Computed values

| Crystal | Space group | Theory | Result |
|---|---|---|---|
| Sc4NbTe4 | C2/m | GGA-PBEsol | cell volume V 443.9 Å³; number of formula units Z 2 |
| Na2S3 | Cmc21 | r2SCAN+rVV10 | cell volume V 415.4 Å³; number of atoms in the cell 20; volume per atom 20.77 Å³ |
| TaTiRu6 | Pmm2 | r²SCAN | cell volume V (8 atoms) 114.7 Å³; volume per atom 14.33 Å³ |
| ThSi | Cmcm | r²SCAN | cell volume V (8 atoms) 195.5 Å³ |
| NaBiZr2O6 | P4mm | GGA-PBE | cell volume V (Z = 1) 147.2 Å³ |
| TaPd3 | P63/mmc | r²SCAN | cell volume V (Z = 2) 121.7 Å³ |
| EuAuGe | Imm2 | GGA-PBE | cell volume V (12 atoms) 271.9 Å³ |
| CoRuGeSi | P4mm | PET-OMat-S (machine-learned potential) | cell volume V (4 atoms) 52.56 Å³ |
| Sn3PtS8 | P-3m1 | PET-MAD-S 1.6+D3(BJ) (machine-learned potential) | cell volume V (12 atoms) 259.7 Å³ |
| InNbRuS5 | P1 | r2SCAN+rVV10 | cell volume V 1263 Å³; number of atoms in the cell 64 |
| Ag3Pt | I4/mmm | LDA | cell volume V (Z = 2) 125.2 Å³ |
| LaFeSn3 | I4mm | PET-OMat-S (machine-learned potential) | cell volume V 246.1 Å³; number of atoms in the cell 10 |
| RbSe6 | C2/c | r2SCAN+rVV10 | cell volume V (Z = 4) 803.6 Å³; volume per atom 28.70 Å³ |
| YSnVS5 | Pm | r2SCAN+rVV10 | cell volume V 997.9 Å³; number of formula units Z 6 |
| RbY2AgS4 | P-6m2 | GGA-PBEsol | cell volume V 188.1 Å³; number of formula units Z 1; volume per atom 23.51 Å³ |
| Pd2Zn | Pnma | r²SCAN | cell volume V 172.0 Å³; number of atoms in the cell 12 |